monoclinic InCu2BSe4 (space group C2) by PBEsol (remark: doubtful: it relaxed to a cell whose proportions differ from the given one's by over 8%) → photon energy at which the absorption coefficient reaches 10 μm⁻¹ 1.628 eV, reflectivity R(λ = 589 nm) 38.01 %, refractive index at a wavelength of 589 nm 3.410, extinction coefficient at 589 nm 1.599, refractive index at a wavelength of 193 nm 1.978, extinction coefficient at 193 nm 2.065
cubic TaSn2AlO6 (space group Fm-3m) by HSE06 → photon energy at which the absorption coefficient reaches 10 μm⁻¹ 3.323 eV, reflectivity R(λ = 589 nm) 20.91 %, refractive index at a wavelength of 589 nm 2.685, refractive index at a wavelength of 193 nm 2.493, extinction coefficient at 193 nm 2.850
β-WSi2 by SCAN → photon energy at which the absorption coefficient reaches 10 μm⁻¹ 1.391 eV, reflectivity R(λ = 589 nm) 54.70 %, refractive index at a wavelength of 589 nm 5.982, extinction coefficient at 589 nm 2.018, refractive index at a wavelength of 193 nm 2.549, extinction coefficient at 193 nm 3.635 [measured: WSi2 (C11b, I4/mmm): refractive index 1.159 (single crystal, at 193.7 nm, in the basal plane, reflectivity and ellipsometry)]
tetragonal AlKSiO4 (space group I-4), under biaxial strain of -1.5% in the (001) plane by mBJ → photon energy at which the absorption coefficient reaches 10 μm⁻¹ 9.536 eV, reflectivity R(λ = 589 nm) 2.958 %, refractive index at a wavelength of 589 nm 1.415, extinction coefficient at 589 nm 0.000, refractive index at a wavelength of 193 nm 1.490, extinction coefficient at 193 nm 0.000 [measured: unstrained AlKSiO4 (kaliophilite): refractive index 1.532 (at 589 nm, single tabulated index)]
MgAl2O4 spinel (space group Fd-3m), +0.75% uniaxial strain along [111] by r2SCAN-L (remark: doubtful: the k-mesh, or the interpolation on it, may be too coarse) → photon energy at which the absorption coefficient reaches 10 μm⁻¹ 6.276 eV